Simulation summary

Task: estimate the DFT-r2SCAN result for Eu$_{4}$N$_{2}$HBr [R-3m, no. 166].
Answer: calculated density 7.52 g/cm3, energy above the convex hull of competing phases 5 meV per atom, cohesive energy 4.02 eV/atom and DOS at E$_{F}$ 0.71 per eV per atom

Task: estimate the DFT-PBE result for BaInIO$_{6}$ [P312, no. 149].
Answer: calculated density 5.26 g/cm3, energy above the convex hull of competing phases -26 meV per atom and cohesive energy 4.04 eV/atom

Q: What does r2SCAN+rVV10 give for NdPdSb$_{2}$ [P4/nmm, no. 129]?
A: The calculated density is 8.34 g/cm3, the energy above the convex hull of competing phases is 8 meV per atom and the DOS at E$_{F}$ is 0.62 per eV per atom.

Q: What does DFT-r2SCAN give for ScF$_{3}$ [Pm-3m, no. 221]?
A: The calculated density is 2.59 g/cm3 and the cohesive energy is 5.92 eV/atom.
When ScF3 (Pm-3m) is measured, the density is 2.53 g/cm³ (293 K) and the cohesive energy is 5.86 eV per atom (heats of formation).

Q: What does r2SCAN+rVV10 give for Sr$_{4}$OI$_{6}$ [P6$_{3}$mc, no. 186]?
A: The calculated density is 4.90 g/cm3, the energy above the convex hull of competing phases is -27 meV per atom and the cohesive energy is 3.95 eV/atom.
In the lab, it shows a density of 4.94 g/cm³ (hexagonal, X-ray density).

Q: What does r2SCAN+rVV10 give for SrPdPtAs$_{2}$ [I-4m2, no. 119]?
A: The calculated density is 9.02 g/cm3, the energy above the convex hull of competing phases is 100 meV per atom, the cohesive energy is 4.53 eV/atom and the DOS at E$_{F}$ is 0.37 per eV per atom.

Q: What does r2SCAN+rVV10 give for Cs$_{3}$Li$_{2}$Au$_{3}$S$_{4}$ [P2/m, no. 10]?
A: The calculated density is 5.53 g/cm3 and the cohesive energy is 3.42 eV/atom.

Task: estimate the DFT-PBE result for K$_{2}$PtO$_{2}$ [Immm, no. 71].
Answer: calculated density 5.90 g/cm3, energy above the convex hull of competing phases 3 meV per atom and cohesive energy 3.74 eV/atom

Task: estimate the DFT (LDA) result for BaZnAl [P-6m2].
Answer: calculated density 4.62 g/cm3 and DOS at E$_{F}$ 0.92 per eV per atom

Q: What does DFT-r2SCAN give for YNb$_{2}$Si$_{2}$ [P4/mbm, no. 127]?
A: The calculated density is 6.00 g/cm3, the energy above the convex hull of competing phases is 102 meV per atom, the cohesive energy is 5.96 eV/atom and the DOS at E$_{F}$ is 0.60 per eV per atom.

Task: estimate the DFT-r2SCAN result for 1T-TiSe2 [P-3m1].
Answer: calculated density 4.93 g/cm3, energy above the convex hull of competing phases -46 meV per atom, cohesive energy 4.54 eV/atom and DOS at E$_{F}$ 0.15 per eV per atom
As measured, it has a density of 5.26 g/cm³ (hexagonal) and a cohesive energy of 4.49 eV per atom (heats of formation).

Task: estimate the DFT-r2SCAN result for chalcopyrite CdSnP$_{2}$.
Answer: calculated density 4.77 g/cm3, energy above the convex hull of competing phases -26 meV per atom and cohesive energy 2.95 eV/atom
When CdSnP2 (I-42d) is measured, the density is 4.86 g/cm³ (chalcopyrite, from lattice constants).

Q: What does DFT-PBEsol give for CsAu [Pm-3m] (+2.4% biaxial strain in the (110) plane)?
A: The calculated density is 7.421 g/cm3, the mean nearest-neighbour (NN) spacing is 3.588 Å, the distance from gold to the closest atom in its first coordination shell is 3.588 Å, the maximum first-shell bond length around gold is 3.680 Å and the perpendicular strain ε$_{⊥}$ along the (110) normal is -1.491 %.
When unstrained CsAu (CsCl type, Pm-3m) is measured, the density is 7.065 g/cm³.

Q: What does DFT-r2SCAN give for YTc$_{2}$ [P6$_{3}$/mmc, no. 194]?
A: The calculated density is 8.60 g/cm3, the energy above the convex hull of competing phases is -135 meV per atom, the cohesive energy is 5.72 eV/atom and the DOS at E$_{F}$ is 1.14 per eV per atom.

Task: estimate the DFT-r2SCAN result for Ba8Mn2As2O7 [R-3m].
Answer: calculated density 5.82 g/cm3, energy above the convex hull of competing phases 66 meV per atom, cohesive energy 4.78 eV/atom and DOS at E$_{F}$ 0.11 per eV per atom

Q: What does DFT (LDA) give for Mn$_{2}$RhO$_{6}$ [C2/m, no. 12]?
A: The calculated density is 5.90 g/cm3 and the DOS at E$_{F}$ is 0.33 per eV per atom.

Q: What does DFT-r2SCAN give for NaDyO$_{2}$ [C2/c, no. 15]?
A: The calculated density is 6.67 g/cm3 and the energy above the convex hull of competing phases is -123 meV per atom.

Q: What does DFT-r2SCAN give for K$_{3}$Cu$_{8}$S$_{6}$ [C2/m, no. 12]?
A: The calculated density is 4.36 g/cm3, the energy above the convex hull of competing phases is 16 meV per atom, the cohesive energy is 3.64 eV/atom and the DOS at E$_{F}$ is 0.34 per eV per atom.
When K3Cu8S6 (C2/m) is measured, the density is 4.24 g/cm³ (monoclinic, X-ray density).

Task: estimate the DFT-PBE result for ZnNi2Sm [Pmma].
Answer: calculated density 8.18 g/cm3, energy above the convex hull of competing phases -16 meV per atom and DOS at E$_{F}$ 0.77 per eV per atom

Q: What does DFT-r2SCAN give for BaThBr$_{6}$ [Pmma, no. 51]?
A: The calculated density is 5.45 g/cm3, the energy above the convex hull of competing phases is 53 meV per atom and the cohesive energy is 4.14 eV/atom.

Q: What does DFT-r2SCAN give for LaMgFeH$_{7}$ [R-3m, no. 166]?
A: The calculated density is 4.06 g/cm3, the energy above the convex hull of competing phases is 6 meV per atom and the cohesive energy is 3.09 eV/atom.

Q: What does DFT-r2SCAN give for Gd$_{2}$AuON [I-4m2, no. 119]?
A: The calculated density is 9.08 g/cm3, the energy above the convex hull of competing phases is 233 meV per atom, the cohesive energy is 5.73 eV/atom and the DOS at E$_{F}$ is 0.11 per eV per atom.

Task: estimate the DFT-r2SCAN result for LuCo$_{2}$B$_{2}$ [I4/mmm, no. 139].
Answer: calculated density 9.47 g/cm3, energy above the convex hull of competing phases -25 meV per atom, cohesive energy 5.77 eV/atom and DOS at E$_{F}$ 0.31 per eV per atom

Q: What does DFT-r2SCAN give for Cd$_{2}$P$_{2}$O$_{7}$ [C2/m, no. 12]?
A: The calculated density is 4.82 g/cm3, the energy above the convex hull of competing phases is -37 meV per atom and the cohesive energy is 4.74 eV/atom.
In the lab, Cd2P2O7 (P-1) shows a density of 4.965 g/cm³.